Computed values

Crystal  Space group  Functional  Remark  Result
Sc3Au2Zn3  P-62m  DFT-PBEsol  -  unit cell volume 147.1 Å³; number of atoms in the cell 8
rhombohedral B1 Ca2 I1 N2  R-3m, no. 166  DFT (LDA)  -  unit cell volume (hexagonal axes) 339.8 Å³; number of formula units Z 3
cubic Au1 Na3 Te2  I4132, no. 214  DFT-HSE06  -  unit cell volume 1485 Å³; number of formula units Z 8; volume per atom 30.94 Å³
EuAuP  P63/mmc  DFT-r2SCAN  -  unit cell volume (Z = 2) 132.2 Å³
BeSiN2  Pna21  DFT-HSE06  -  unit cell volume (Z = 12) 397.0 Å³
tetragonal Mg3 Se4  P-421m, no. 113  r²SCAN+rVV10  -  unit cell volume (14 atoms) 344.3 Å³
tetragonal Ba1 O4 Ru1  I41/a, no. 88  SevenNet-0 (machine-learned potential)  not the ground state  unit cell volume (24 atoms) 418.0 Å³; volume per atom 17.42 Å³
tetragonal Al4 Ni1 Si1  P4/mmm, no. 123  PET-OMat-S (machine-learned potential)  -  unit cell volume (6 atoms) 99.20 Å³
orthorhombic ordered Hf0.5Zr0.5Ge2  Amm2, no. 38  DFT-r2SCAN  -  unit cell volume 216.1 Å³; number of atoms in the cell 12; volume per atom 18.01 Å³
trigonal Li1 Lu1 Mn3 O8  P3m1, no. 156  PBE+U  -  unit cell volume (Z = 1) 140.5 Å³; volume per atom 10.81 Å³
monoclinic Fe1 O6 Sb3  Pc, no. 7  r²SCAN+U+rVV10  -  unit cell volume (Z = 8) 1180 Å³
tetragonal Ca1 Cd1 Mn1 O4  I4mm, no. 107  DFT-PBEsol  -  unit cell volume 157.9 Å³; number of formula units Z 2
rhombohedral Cs4 Cu1 P2  R-3m, no. 166  r²SCAN+rVV10  -  unit cell volume (hexagonal axes) 852.6 Å³; number of atoms in the cell 21
monoclinic In5 Pt1  P21/m, no. 11  DFT-r2SCAN  -  unit cell volume 282.1 Å³; number of formula units Z 2
tetragonal Mg1 O2 Zn1  I41/amd, no. 141  DFT-r2SCAN  -  unit cell volume 152.2 Å³; number of formula units Z 4
hexagonal Mg1 Y1 Zn1  P63/mmc, no. 194  DFT-r2SCAN  -  unit cell volume 133.6 Å³; number of atoms in the cell 6
fluorite CdF2  -  PET-MAD-S 1.6 (machine-learned potential)  -  unit cell volume (12 atoms) 155.9 Å³
orthorhombic Al1 In2 N5 Sc2  Imm2, no. 44  DFT-PBEsol  -  unit cell volume 224.4 Å³; number of atoms in the cell 20; volume per atom 11.22 Å³
tetragonal Cu2 O5 Sn2  P42, no. 77  r²SCAN+rVV10  -  unit cell volume (18 atoms) 213.1 Å³
TaZr2TiN2  Amm2  DFT-PBEsol  -  unit cell volume (Z = 2) 169.9 Å³
Ti2WO6  P-31m  r²SCAN+U  -  unit cell volume 96.12 Å³; number of atoms in the cell 9
rhombohedral As2 Cu3 K3  R-3m, no. 166  DFT-r2SCAN  -  unit cell volume (hexagonal axes) 586.0 Å³; number of atoms in the cell 24
orthorhombic B1 Ga1 N1 P1  Amm2, no. 38  rVV10  -  unit cell volume 392.2 Å³; number of formula units Z 6
popovite (Cu5O2(AsO4)2)  -  HSEsol  -  unit cell volume (17 atoms) 192.9 Å³